Q: What does GGA-PBEsol give for cubic CuSe (Fm3̄m, #225)?
A: The cell volume V is 129.0 Å³ and the number of formula units Z is 4.

Q: What does MACE-MPA-0 (machine-learned potential) give for monoclinic Ni₂RuCoGe₄ (Pm, #6)?
A: The cell volume V (8 atoms) is 112.4 Å³.

Q: What does CAM-B3LYP give for tetragonal YBaSe₂H (P4/mmm, #123)?
A: The cell volume V is 134.1 Å³ and the number of atoms in the cell is 5.

Task: estimate the PET-OMAD-S (machine-learned potential) result for orthorhombic SnGaIrCa (Cmc2₁, #36).
Answer: cell volume V 321.7 Å³, number of atoms in the cell 16 and volume per atom 20.10 Å³

Task: estimate the r2SCAN meta-GGA result for hexagonal Pt₂Ge (P6₃/mmc, #194).
Answer: cell volume V 94.12 Å³, number of atoms in the cell 6 and volume per atom 15.69 Å³

Q: What does r2SCAN+rVV10 give for monoclinic LiAsH₂ (C2, #5)?
A: The cell volume V (Z = 2) is 124.6 Å³.

Task: estimate the GGA-PBEsol result for orthorhombic Al₃CuRu₂ (Cmmm, #65).
Answer: cell volume V (12 atoms) 156.5 Å³

Q: What does SevenNet-l3i5 (machine-learned potential) give for hexagonal Ni₃Pd₃GeSi₂ (P6̄, #174)?
A: The cell volume V (Z = 1) is 118.0 Å³.

Q: What does r2SCAN meta-GGA give for Nb3Mo (P4/mmm)?
A: The cell volume V is 69.32 Å³, the number of atoms in the cell is 4 and the volume per atom is 17.33 Å³.

Q: What does r2SCAN meta-GGA give for tetragonal AlMgBa₆ (I4/mmm, #139)?
A: The cell volume V (Z = 2) is 846.1 Å³.

Q: What does MACE-MPA-0 (machine-learned potential) give for orthorhombic Pd₃FeB₄ (Pmm2, #25)?
A: The cell volume V is 79.32 Å³ and the number of formula units Z is 1.

Q: What does r2SCAN meta-GGA give for orthorhombic TlVO₅Te (Pna2₁, #33)?
A: The cell volume V is 497.9 Å³ and the number of formula units Z is 4.